DFT results

[CHGNet 0.3.0 (machine-learned potential)] UAsS in I4/mmm, #139: unit cell volume (12 atoms) = 242.7 Å³